formula & space group & system & method & remark & result \\
\hline
InSiO3(0001) slab & P-31m & In termination above 3 O, from the bulk band edges & DFT-HSE06 & - & surface electron affinity 2.05 eV \\
hexagonal NbN(10-10) on a Sr2Ta2O7(010) substrate & - & - & r2SCAN+rVV10 with HSE06 band edges & this method failed a lab check: a barrier's change between two metals on one substrate & electron barrier 1.30 eV; hole barrier 3.06 eV \\
Sr2NiRhO6 & Fm-3m & - & r2SCAN+U & - & energy above hull 6 meV/atom; density 5.98 g/cm³ \\
MgLaPd & P-62m & - & PET-MAD-S 1.6 (machine-learned potential) & - & volume 24.0 Å³ per atom \\